Calculated properties

orthorhombic Ca2MgWN4 in Pmn21
functional: DFT-r2SCAN
largest Pockels coefficient: 1.20 pm/V
largest n3r: 12.3 pm/V
largest n3r over the permittivity along the field: 1.15 pm/V

BaZnOTe in P63mc
functional: r²SCAN and r²SCAN+rVV10
largest Pockels coefficient: 5.09 pm/V
largest n3r: 48.4 pm/V
largest n3r over the permittivity along the field: 5.19 pm/V

monoclinic FeTa2S6 in Cm
functional: r²SCAN and r²SCAN+rVV10
largest Pockels coefficient: 1.82 pm/V
largest n3r: 100 pm/V
largest n3r over the permittivity along the field: 5.96 pm/V

GeNb2O6 in Cc
functional: DFT-r2SCAN
largest Pockels coefficient: 15.5 pm/V
largest n3r: 248 pm/V
largest n3r over the permittivity along the field: 5.54 pm/V

tetragonal Mg2SiSe4 in I-42m
functional: r²SCAN and r²SCAN+rVV10
largest Pockels coefficient: 1.71 pm/V
largest n3r: 17.0 pm/V
largest n3r over the permittivity along the field: 2.42 pm/V

orthorhombic MgGeN2 in Pna21
functional: DFT-r2SCAN
largest Pockels coefficient: 0.82 pm/V
largest n3r: 8.33 pm/V
largest n3r over the permittivity along the field: 0.89 pm/V